First-principles data

crystal  symmetry  functional  unit cell volume (Z = 1) [Å³]
CdGaAlSTe3  P1  TM  204.8